* NaCdZnAlS4 (space group I-4, no. 82): r2SCAN meta-GGA magnetic moment per formula unit 0.00 μB
* Pr2C2Te (space group C2/c): r2SCAN meta-GGA (remark: 4f moments left out) total magnetic moment per formula unit 0.00 μB
* Na2Ti2As2N (space group I4/mmm, no. 139): r2SCAN+rVV10 (remark: the magnetic order is undecided) magnetic moment per formula unit 0.76 μB
* CoMnP2O8 (space group P21/m, no. 11): PBE+U net magnetic moment 0.00 μB per formula unit
* MnSnPb (space group Ima2, no. 46): DFT (PBEsol) (remark: another spin order may be lower) net moment 2.51 μB/formula unit
* CePdI6 (space group P-31m): r2SCAN+rVV10 magnetic moment 0.00 μB/formula unit
* SrCd2I6 (space group P-3m1, no. 164): HSE06+D3 magnetic moment per formula unit 0.00 μB
* NbAlB2 (space group P-6m2): r2SCAN meta-GGA magnetic moment 0.00 μB per formula unit